Computed values

| compound | space group | method | result |
|---|---|---|---|
| Cr2BF9 | P4132 | r²SCAN+U+rVV10 | conventional cell volume 595.2 Å³; number of atoms in the cell 48; volume per atom 12.40 Å³ |
| orthorhombic IrNSr3 | Pnma | r2SCAN meta-GGA | unit cell volume (Z = 4) 500.8 Å³; volume per atom 25.04 Å³ |
| tetragonal BeSe2Zn | I-42d | B3LYP | unit-cell volume (16 atoms) 329.4 Å³ |
| K2HfCl6 | Fm-3m | DFT (PBE) | unit-cell volume 1073 Å³; number of formula units Z 4 |
| orthorhombic AsGaO6Ti | Pna21 | r²SCAN+rVV10 | volume of the conventional unit cell 347.8 Å³; number of atoms in the cell 36 |
| tetragonal AuBa2Bi3Pd4 | P-4m2 | r²SCAN+rVV10 | cell volume (10 atoms) 250.0 Å³ |
| rhombohedral AgBiClP | R3m | PET-MAD-S 1.6+D3(BJ) (machine-learned potential) | unit cell volume (hexagonal axes) 277.5 Å³; number of atoms in the cell 12; volume per atom 23.12 Å³ |
| danburite (B2CaO8Si2) | - | HSE06 hybrid DFT | unit-cell volume (Z = 4) 548.6 Å³; volume per atom 10.55 Å³ |
| monoclinic Al2Ga3InP6 | Cm | MACE-MPA-0 (machine-learned potential) | cell volume V (24 atoms) 523.1 Å³ |
| InTaO4 | C2/m | r2SCAN meta-GGA | unit cell volume 341.8 Å³; number of formula units Z 4 |
| Al3BN4 | R3m | revTPSS | unit cell volume (hexagonal axes) 226.2 Å³; number of atoms in the cell 24 |
| tetragonal BaCPd2Se | P4mm | PET-MAD-S 1.6 (machine-learned potential) | volume of the unit cell 99.42 Å³; number of atoms in the cell 5 |
| monoclinic CoMnNi3Pt4 | Cm | r2SCAN meta-GGA | volume of the conventional unit cell 241.2 Å³; number of atoms in the cell 18; volume per atom 13.40 Å³ |
| monoclinic BiMgMn2Pd4 | C2/m | MACE-MPA-0 (machine-learned potential) | volume of the unit cell (Z = 2) 270.6 Å³; volume per atom 16.91 Å³ |
| orthorhombic strontium zirconium trioxide (SrZrO3) | Imma | PET-OMat-S (machine-learned potential) | conventional cell volume (Z = 4) 315.3 Å³ |
| monoclinic CdH4MgO4 | C2/m | PBE+D3(BJ) | cell volume V 179.2 Å³; number of formula units Z 2 |
| trigonal Al2N3Y | P-3m1 | PET-MAD-S 1.6 (machine-learned potential) | unit cell volume (6 atoms) 61.94 Å³ |
| tetragonal GeO8Pb2Si | P-4m2 | PET-OMat-S (machine-learned potential) | cell volume V 314.5 Å³; number of formula units Z 1 |
| cubic CSi7 | P-43m | DFT (PBEsol) | cell volume (8 atoms) 137.5 Å³ |
| cubic F6HgMgRb2 | Fm-3m | r2SCAN meta-GGA | unit cell volume 627.9 Å³; number of atoms in the cell 40; volume per atom 15.70 Å³ |
| monoclinic As2Au2SSe | Pc | rev-vdW-DF2 | unit cell volume 273.7 Å³; number of formula units Z 2; volume per atom 22.81 Å³ |
| GaYP2 | P3m1 | DFT (PBE) | unit cell volume (Z = 1) 104.5 Å³; volume per atom 26.13 Å³ |
| monoclinic MgSe6Ti3 | C2/m | r²SCAN+rVV10 | unit cell volume 430.6 Å³; number of formula units Z 2 |
| tetragonal AlCu2GaS4 | I-4 | PBE+D3(BJ) | unit-cell volume (16 atoms) 295.8 Å³ |